Computed values

Formula	Symmetry	Theory	Volume of the unit cell (hexagonal axes, 9 atoms) [Å³]	Volume per atom [Å³]
ferrous chloride (FeCl2)	R-3m, #166	rev-vdW-DF2	183.0	20.33